First-principles data

MgCdAgInS4 (space group Cm), [001]–[010] shear strain: +5.4% / r2SCAN meta-GGA / photon energy at which the absorption coefficient reaches 10 μm⁻¹: 3.246 eV / reflectivity at 589 nm: 18.23 % / refractive index n (λ = 589 nm): 2.476 / extinction coefficient at 589 nm: 0.170 / refractive index n (λ = 193 nm): 2.277 / extinction coefficient at 193 nm: 1.353